Calculated properties

YTaCo2 in P4/mmm / r²SCAN / Ta–Co nearest-neighbor distance 2.62 angstrom / Y–Co nearest-neighbor distance 2.98 angstrom
tetragonal PuOBr (plutonium oxybromide) in P4/nmm / r²SCAN / Pu–O nearest-neighbor distance 2.33 angstrom / Pu–Br nearest-neighbor distance 3.22 angstrom
rhombohedral CdI8K3Tl3 in R-3m / r2SCAN+rVV10 / Cd–I nearest-neighbor distance 3.04 angstrom / K–I nearest-neighbor distance 3.45 angstrom / Tl–I nearest-neighbor distance 3.47 angstrom
monoclinic CaPu2Te6Tl3 in C2/m / r2SCAN+rVV10 / Pu–Te nearest-neighbor distance 3.09 angstrom / Ca–Te nearest-neighbor distance 3.18 angstrom / Tl–Te nearest-neighbor distance 3.40 angstrom
triclinic C14H26AuF6N10Ni2O4P in P-1 / r2SCAN+rVV10 / N–H nearest-neighbor distance 1.01 angstrom / C–H nearest-neighbor distance 1.09 angstrom / C–N nearest-neighbor distance 1.15 angstrom / C–O nearest-neighbor distance 1.26 angstrom / P–F nearest-neighbor distance 1.61 angstrom / Au–C nearest-neighbor distance 1.99 angstrom
Rb2TcF6 in P-3m1 / r²SCAN / Tc–F nearest-neighbor distance 1.94 angstrom / Rb–F nearest-neighbor distance 2.93 angstrom
orthorhombic Cl11NaPa2 in Ibam / r2SCAN+rVV10 / Pa–Cl nearest-neighbor distance 2.50 angstrom / Na–Cl nearest-neighbor distance 2.80 angstrom
Hf2CrZn in P4/mmm / r²SCAN / Hf–Cr nearest-neighbor distance 2.82 angstrom / Hf–Zn nearest-neighbor distance 2.86 angstrom
monoclinic As4Ba2CeU in P2/m / r2SCAN+rVV10 / U–As nearest-neighbor distance 2.89 angstrom / Ce–As nearest-neighbor distance 2.98 angstrom / Ba–As nearest-neighbor distance 3.29 angstrom
monoclinic Ag4Ni3O10Sb2 in C2/m / r2SCAN+U / Sb–O nearest-neighbor distance 1.98 angstrom / Ni–O nearest-neighbor distance 2.07 angstrom / Ag–O nearest-neighbor distance 2.09 angstrom
monoclinic Cd2Rb2SeTe2 in C2/m / r2SCAN+rVV10 / Cd–Se nearest-neighbor distance 2.59 angstrom / Cd–Te nearest-neighbor distance 2.86 angstrom / Rb–Se nearest-neighbor distance 3.34 angstrom
hexagonal Au3BiCa2 in P6/mmm / r²SCAN / shortest Au–Au distance 2.72 angstrom / Au–Bi nearest-neighbor distance 2.87 angstrom / Ca–Au nearest-neighbor distance 3.25 angstrom / Ca–Bi nearest-neighbor distance 3.31 angstrom
SrCuMnSe3 in P21/m / r²SCAN / Cu–Se nearest-neighbor distance 2.43 angstrom / Mn–Se nearest-neighbor distance 2.55 angstrom / Sr–Se nearest-neighbor distance 3.11 angstrom
monoclinic CrGa2MoO6 in C2/c / r2SCAN+U / Ga–O nearest-neighbor distance 1.82 angstrom / Cr–O nearest-neighbor distance 1.95 angstrom / Mo–O nearest-neighbor distance 2.12 angstrom
β-indium sulfide / r²SCAN / In–S nearest-neighbor distance 2.48 angstrom
Ba2MgIr4Ge4 in Cmcm / r²SCAN / Ir–Ge nearest-neighbor distance 2.38 angstrom / Mg–Ir nearest-neighbor distance 2.80 angstrom / Ba–Ge nearest-neighbor distance 3.42 angstrom
orthorhombic ordered Cs0.25Rb0.75I in Cmmm / r2SCAN+rVV10 / Rb–I nearest-neighbor distance 3.63 angstrom / Cs–I nearest-neighbor distance 3.77 angstrom
cubic Cs2F6RbTl in Fm-3m / r²SCAN / Tl–F nearest-neighbor distance 2.16 angstrom / Rb–F nearest-neighbor distance 2.64 angstrom / Cs–F nearest-neighbor distance 3.40 angstrom
monoclinic AlBiGa2O6 in C2/c / r²SCAN / Al–O nearest-neighbor distance 1.74 angstrom / Ga–O nearest-neighbor distance 1.81 angstrom / Bi–O nearest-neighbor distance 2.29 angstrom
Pd2Cu5Zn in Pbam / r²SCAN / shortest Cu–Cu distance 2.57 angstrom / Pd–Zn nearest-neighbor distance 2.57 angstrom
tetragonal AuBrI2K in I4/mmm / r2SCAN+rVV10 / Au–Br nearest-neighbor distance 2.45 angstrom / Au–I nearest-neighbor distance 2.68 angstrom / K–I nearest-neighbor distance 4.01 angstrom
orthorhombic La4N2Pt in Cmcm / r²SCAN / La–N nearest-neighbor distance 2.48 angstrom / La–Pt nearest-neighbor distance 2.91 angstrom
orthorhombic NbO8TlV2 in Pnma / r²SCAN / V–O nearest-neighbor distance 1.62 angstrom / Nb–O nearest-neighbor distance 1.96 angstrom / Tl–O nearest-neighbor distance 2.66 angstrom
cubic ErF6Tm in Fm-3m / r²SCAN / Tm–F nearest-neighbor distance 2.13 angstrom / Er–F nearest-neighbor distance 2.15 angstrom
orthorhombic AgAlZn14 in Amm2 / r²SCAN / shortest Zn–Zn distance 2.62 angstrom / Ag–Al nearest-neighbor distance 2.63 angstrom
cubic AsZn23Zr6 in Fm-3m / r²SCAN / shortest Zn–Zn distance 2.51 angstrom / Zr–As nearest-neighbor distance 2.61 angstrom
rhombohedral Ba4O12Ta2W in R3m / r²SCAN / W–O nearest-neighbor distance 1.81 angstrom / Ta–O nearest-neighbor distance 1.86 angstrom / Ba–O nearest-neighbor distance 2.72 angstrom
orthorhombic AlKNa2P2 in Ibam / r2SCAN+rVV10 / Al–P nearest-neighbor distance 2.41 angstrom / Na–P nearest-neighbor distance 2.80 angstrom / shortest K–K distance 3.09 angstrom
AgBi2SnSe4 in P2/m / r2SCAN+rVV10 / Ag–Se nearest-neighbor distance 2.92 angstrom / Bi–Se nearest-neighbor distance 2.94 angstrom / Sn–Se nearest-neighbor distance 2.95 angstrom
tetragonal CoFePt2 in I4/mmm / r²SCAN / Co–Pt nearest-neighbor distance 2.67 angstrom / Fe–Pt nearest-neighbor distance 2.67 angstrom
monoclinic C9H14O6 in P2_1 / r2SCAN+rVV10 / H–O nearest-neighbor distance 0.98 angstrom / C–H nearest-neighbor distance 1.09 angstrom / C–O nearest-neighbor distance 1.23 angstrom
monoclinic Ag5PSe6 in C2/m / r²SCAN / P–Se nearest-neighbor distance 2.54 angstrom / Ag–Se nearest-neighbor distance 2.61 angstrom